Computed values

[DFT (LDA)] monoclinic AlIn3S6 [Cm]: unit cell volume = 430.5 Å³, number of formula units Z = 2, volume per atom = 21.52 Å³
[DFT-r2SCAN] TiAu2 [I4/mmm]: unit cell volume (6 atoms) = 101.2 Å³
[r2SCAN+rVV10] orthorhombic In2Te2S [Imm2]: unit cell volume (10 atoms) = 327.0 Å³
[DFT-PBEsol] tetragonal NiPt2Co3Mo2 [I-4m2]: unit cell volume = 200.5 Å³, number of formula units Z = 2
[PBEsol+D3] tetragonal Ag4Na4SeSTe2 [I4mm]: unit cell volume (24 atoms) = 526.4 Å³
[WC] rhombohedral GeSi7 [R-3m]: unit cell volume (hexagonal axes) = 995.0 Å³, number of atoms in the cell = 48, volume per atom = 20.73 Å³
[r2SCAN+rVV10] Li5ZnSnSb [R3m]: unit cell volume (hexagonal axes, Z = 3) = 409.4 Å³
[r2SCAN+U] orthorhombic Pb2FeO6P [Cmcm]: unit cell volume = 590.0 Å³, number of formula units Z = 4
[HSEsol] monoclinic SnZn3Cs2P4 [Cm]: unit cell volume (Z = 2) = 491.8 Å³, volume per atom = 24.59 Å³
[rev-vdW-DF2] tetragonal Cu2Li2Rb2SeS2 [I-4m2]: unit cell volume (18 atoms) = 366.3 Å³
[DFT-r2SCAN] In2GeTe [I-42d]: unit cell volume (16 atoms) = 523.8 Å³
[DFT-PBEsol] hexagonal HfMo4SiN2 [P-6m2]: unit cell volume (8 atoms) = 107.8 Å³, volume per atom = 13.48 Å³
[DFT-PBEsol] CsCl-type PdMn (remark: not the ground state): unit cell volume (2 atoms) = 28.91 Å³
[DFT-r2SCAN] ThCr2Si2-type Pd2BaAs2: unit cell volume (Z = 2) = 212.8 Å³, volume per atom = 21.28 Å³
[DFT-r2SCAN] monoclinic Mn2CrV6 [C2/m]: unit cell volume = 231.3 Å³, number of formula units Z = 2
[MS2] fluorite-type PtGa2 [Fm-3m]: unit cell volume (Z = 4) = 205.4 Å³, volume per atom = 17.11 Å³
[DFT-PBEsol] rhombohedral potassium iododichloride [R-3m]: unit cell volume (hexagonal axes) = 377.8 Å³, number of atoms in the cell = 12
[DFT-r2SCAN] tetragonal NbTiC2 [P4/mmm]: unit cell volume (Z = 1) = 42.92 Å³, volume per atom = 10.73 Å³
[DFT-PBE] tetragonal Hf2CaSrO6 [I-42m]: unit cell volume = 271.8 Å³, number of formula units Z = 2, volume per atom = 13.59 Å³
[PET-OMat-S (machine-learned potential)] orthorhombic Sb2RuFeO6 [Pmm2] (remark: doubtful: it relaxed to a cell whose proportions differ from the given one's by over 8%): unit cell volume = 143.9 Å³, number of atoms in the cell = 10
[SevenNet-0 (machine-learned potential)] monoclinic Si3CO8 [C2]: unit cell volume = 297.4 Å³, number of atoms in the cell = 24, volume per atom = 12.39 Å³
[DFT-r2SCAN] tetragonal Ti2LaCsO6 [P4/mmm]: unit cell volume = 162.4 Å³, number of atoms in the cell = 10
[DFT-PBEsol] tetragonal AgCsO [I4/mmm]: unit cell volume (Z = 8) = 630.9 Å³
[DFT-r2SCAN] KSc2SbSe2 [P-3m1]: unit cell volume (6 atoms) = 156.6 Å³
[DFT (LDA)] tetragonal Cu4W [I4/m]: unit cell volume (10 atoms) = 119.4 Å³
[DFT-HSE06] monoclinic aluminum orthotantalate [P2/c]: unit cell volume (12 atoms) = 120.1 Å³
[DFT-r2SCAN] monoclinic Ra2Rb2SO2 [C2/m]: unit cell volume (Z = 2) = 454.2 Å³, volume per atom = 32.44 Å³
[MACE-MPA-0 (machine-learned potential)] cubic zirconium(IV) oxide: unit cell volume (12 atoms) = 137.2 Å³
[DFT-r2SCAN] RbPt2HgTl [Pmmm]: unit cell volume (Z = 1) = 127.9 Å³
[AM05] cuprite red copper oxide: unit cell volume (6 atoms) = 76.27 Å³
[mBEEF] cubic BaSr3S4 [Pm-3m]: unit cell volume (8 atoms) = 236.4 Å³, volume per atom = 29.54 Å³
[PET-MAD-S 1.6 (machine-learned potential)] MoRh2Al3 [P4/mmm]: unit cell volume (Z = 1) = 83.49 Å³